* ScRuB$_{4}$ in Cmmm, No. 65: PBE magnetic moment 0.00 μB/formula unit
* K$_{2}$Hg$_{2}$NiBr$_{8}$ in C2/m, No. 12: r2SCAN+rVV10 total magnetic moment 0.00 μB per formula unit
* ErS in Fm$\bar{3}$m, No. 225: HSE06 (remark: not the ground state) magnetic moment 2.40 μB/formula unit
* LaSnBO$_{5}$ in P3$_{1}$, No. 144: HSE06 total magnetic moment 0.00 μB per formula unit
* PbBr$_{3}$ in Fm$\bar{3}$m, No. 225: HSE06 total spin moment 0.00 μB/formula unit
* ScTiCo$_{2}$Sb$_{2}$ in Pmn2$_{1}$, No. 31: r²SCAN magnetic moment 0.46 μB per formula unit
* Rb2RuI6 in Fm-3m: r²SCAN (remark: another spin order may be lower) net moment 2.00 μB/formula unit
* Co$_{24}$Pt$_{5}$ in I4/m, No. 87: r²SCAN net magnetic moment 47.83 μB per formula unit
* KH$_{2}$PO$_{3}$S in Cm, No. 8: HSE06+D3 total magnetic moment 0.00 μB per formula unit
* alpha-Fe$_{2}$O$_{3}$ in R$\bar{3}$c, No. 167: r²SCAN net moment per formula unit 0.00 μB
* CoNi$_{6}$Cu in P4/mmm, No. 123: PBE (remark: other calculations of this phase find no net moment) total magnetic moment 5.18 μB per formula unit
* Cr$_{2}$HfVN$_{4}$ in R3m, No. 160: SOGGA (remark: another spin order may be lower) total magnetic moment 5.29 μB per formula unit
* BaPbBr2F2 in P4mm: r2SCAN+rVV10 total magnetic moment 0.00 μB per formula unit
* Fe$_{3}$NiB$_{2}$ in Fmm2, No. 42: LDA net magnetic moment 4.15 μB/formula unit
* W$_{3}$Al$_{10}$Si$_{2}$ in Cm, No. 8: PBE net moment 0.00 μB/formula unit
* orthorhombic Ca$_{2}$Sn: r²SCAN total magnetic moment per formula unit 0.00 Bohr magnetons